Simulation summary

WP in I4₁md | GGA-PBEsol | conventional cell volume: 114.5 Å³ | number of formula units Z: 4